Computed values

We ran r²SCAN on cubic NiPdGaAl [F-43m] and found that its wavelength (dip in reflectance) is 560 nm and its reflectance (dip in reflectance) is 29 %.
When tetragonal YMg9Cu2 [I4_1/amd] is calculated with r²SCAN, the wavelength (dip in reflectance) is 520 nm and the reflectance (dip in reflectance) is 68 %.
We ran r²SCAN on orthorhombic CaPd2SbH [Cmcm] and found that its wavelength (dip in reflectance) is 550 nm and its reflectance (dip in reflectance) is 32 %.
We ran r²SCAN on orthorhombic Mg2Ag4Ga5 [Immm] and found that its wavelength (dip in reflectance) is 720 nm and its reflectance (dip in reflectance) is 71 %.
When Sr6AgAu5 [Cmmm] is calculated with r²SCAN, the wavelength (dip in reflectance) is 440 nm and the reflectance (dip in reflectance) is 29 %.
We ran r²SCAN on orthorhombic ScRhB4 [Cmmm] and found that its wavelength (dip in reflectance) is 700 nm and its reflectance (dip in reflectance) is 40 %.
We ran r²SCAN on Sc6PtSn2 [P-62m] and found that its wavelength (dip in reflectance) is 440 nm and its reflectance (dip in reflectance) is 39 %.
We ran r²SCAN on tetragonal Hg2Cd [I4/mmm] and found that its wavelength (dip in reflectance) is 480 nm and its reflectance (dip in reflectance) is 63 %.
When orthorhombic PrNiO3 [Pnma] is calculated with r²SCAN+U, the wavelength (dip in reflectance) is 480 nm and the reflectance (dip in reflectance) is 11 %.
When PdTi3S6 [P-31c] is calculated with r²SCAN, the wavelength (dip in reflectance) is 470 nm and the reflectance (dip in reflectance) is 32 %.
We ran r²SCAN on tetragonal Sc2ZrNbO [P4/mmm] and found that its wavelength (dip in reflectance) is 480 nm and its reflectance (dip in reflectance) is 51 %.
We ran r²SCAN on cubic YMgCuZn [F-43m] and found that its wavelength (dip in reflectance) is 510 nm and its reflectance (dip in reflectance) is 28 %.
We ran r²SCAN on cubic TaFeRu2 [Fm-3m] and found that its wavelength (dip in reflectance) is 540 nm and its reflectance (dip in reflectance) is 49 %.
When Mg2Ir5GaB2 [P4/mbm] is calculated with r²SCAN, the wavelength (dip in reflectance) is 740 nm and the reflectance (dip in reflectance) is 42 %.
We ran r²SCAN on rhombohedral Ba2RuCuGa6 [R-3m] and found that its wavelength (dip in reflectance) is 660 nm and its reflectance (dip in reflectance) is 52 %.
When rhombohedral La4ON2 [R-3m] is calculated with r²SCAN+rVV10, the wavelength (dip in reflectance) is 500 nm and the reflectance (dip in reflectance) is 12 %.